{"compound": "intermetallic Mg₅Ag₄Au", "space_group": "P4/mmm", "method": "DFT-r2SCAN", "formation energy relative to the convex hull [meV per atom]": 6, "E_coh per atom [eV per atom]": 2.64, "D(E_F) [per eV per atom]": 0.26, "band value of the electronic specific heat coefficient [mJ/(mol K²)]": 6.2, "density ρ [g/cc]": 6.96, "heat of formation with spin-orbit effects included [eV per atom]": -0.297}
{"compound": "SrLa₃Mn₄O₁₂ (strontium lanthanum manganese oxide)", "space_group": "Im3̄m", "method": "r²SCAN+U", "formation energy relative to the convex hull [meV per atom]": 16, "D(E_F) [per eV per atom]": 0.08, "band value of the electronic specific heat coefficient [mJ/(mol K²)]": 3.6, "density ρ [g/cc]": 6.49}